Mn2NiMoO6 in R3 by r2SCAN (remark: doubtful) -> volume of the conventional unit cell (hexagonal axes) 309.8 Å³, number of atoms in the cell 30, volume per atom 10.33 Å³
CuFeCl$_6$ (copper iron chloride) in R3 by r2SCAN+U -> unit cell volume (hexagonal axes, Z = 3) 574.1 Å³
Pd-Ag-Sn compound PdAg$_2$Sn$_4$ in C2/m by rev-vdW-DF2 -> conventional cell volume 331.5 Å³, number of atoms in the cell 14
CuRbHF$_6$ in P1 by r2SCAN -> volume of the unit cell (9 atoms) 130.7 Å³
YSc$_6$N$_7$ (yttrium scandium nitride) in R$\bar{3}$m by PET-OMat-S (machine-learned potential) -> volume of the unit cell (hexagonal axes, 42 atoms) 502.9 Å³, volume per atom 11.97 Å³
CrZnSn$_2$O$_6$ (chromium zinc tin oxide) in R3 by PBEsol -> unit cell volume (hexagonal axes, Z = 3) 343.9 Å³
Pd2HgTe3 in P-3m1 by optB88-vdW -> volume of the unit cell (Z = 2) 305.8 Å³
Sc-Ag-Zn compound ScAgZn$_4$ in P6$_3$mc by HISS -> cell volume V (Z = 2) 194.6 Å³